Calculated properties

Task: estimate the PET-OMAD-S (machine-learned potential) result for AuPd2Sr4 (R-3m).
Answer: energy of formation -0.49 eV/atom

Q: What does r2SCAN meta-GGA give for SnY2F8 (C2/m)?
A: The electrons per atom (filled shells, F 2p) is 5.6 and the band centre from the valence band top (filled shells, F 2p) is -3.95 eV.

Task: estimate the r2SCAN meta-GGA result for PdCu4S4 (I-42m).
Answer: nearest neighbours (Cu–S) 2.24 Å and nearest neighbours (Pd–S) 2.42 Å

Task: estimate the DFT (PBEsol) result for a sheet of B2NSb.
Answer: lowest optical phonon at the zone centre (negative if imaginary) 115.1 cm⁻¹

Q: What does r²SCAN+rVV10 give for ottemannite ditin trisulfide (Pnma) (600 K)?
A: The cubic forces at classical thermal displacements percent of harmonic is 23, the four phonon percent of heat carrying phonons scattering is 17 and the tunnelling percent of conductivity is 19.

Q: What does r²SCAN + SOC give for free carriers (electrons) in wurtzite aluminium nitride (P63mc)?
A: The highest power factor over relaxation time (300 K) is 2.3 ×10¹⁰ W/(m K² s), the highest power factor over relaxation time (600 K) is 6.3 ×10¹⁰ W/(m K² s) and the highest power factor over relaxation time (900 K) is 14 ×10¹⁰ W/(m K² s).

Q: What does r²SCAN+rVV10 shifted to the HSE06 gap give for ZrP2Se6 (P42/m)?
A: The calculated onset above band gap is 0.20 eV, the onset of direct absorption at 10 per μm is 2.40 eV, the direct absorption at 589 nm is 5.8 per μm and the efficiency of an ideal solar cell 0.5 μm thick by direct absorption is 21.1 %.

Q: What does r2SCAN meta-GGA give for Sc3Co4Ga2 (C2/m)?
A: The states at the Fermi level per eV per atom of its element (Sc 3d) is 0.65, the states at the Fermi level per eV per atom of its element (Co 3d) is 0.64, the states at the Fermi level per eV per atom of its element (Ga 4s) is 0.018 and the states at the Fermi level per eV per atom of its element (Ga 4p) is 0.34.

Q: What does r²SCAN+rVV10 give for C8HCsN4O2 (P-1)?
A: The elastic constant (C11) is 29.3 GPa, the elastic constant (C12) is 15.9 GPa, the elastic constant (C13) is 12.3 GPa, the elastic constant (C22) is 17.8 GPa, the elastic constant (C23) is 11.7 GPa and the elastic constant (C33) is 37.7 GPa.

Q: What does r2SCAN meta-GGA give for RhCoV6 (Pm-3)?
A: The net moment is 0.00 μB/atom.

Q: What does HSE06 hybrid DFT give for LuLaSbTe (R3m)?
A: The lowest optical phonon at the zone centre (negative if imaginary) is 91.54 cm⁻¹.

Task: estimate the PBEsol+DMFT result for P substituting for S (5-fold site) in CrV2S4 (P-1) (1 in 16).
Answer: largest lasting moment of a d shell in the paramagnet 2.812 μB and largest instantaneous moment of a d shell 3.148 μB